| Compound | Symmetry | Method | ΘD (elastic) [K] |
|---|---|---|---|
| La₂SrSe₂F₄ | I4/mmm, no. 139 | DFT (PBEsol) | 338.6 |
| Pd₃Ni₂CoTi₆ | Cmmm, no. 65 | DFT (r2SCAN) | 340.5 |